Computed values

Calculations on B2CaLaNi2Pt6 (#65) with r2SCAN meta-GGA yield a bandgap calculated with spin–orbit coupling (SOC) of 0.00 eV.